Simulation summary

Calculations on rhombohedral Nb2CuLiS4 (R-3m) with r2SCAN meta-GGA yield a volume of the conventional unit cell (hexagonal axes, Z = 3) of 406.1 Å³.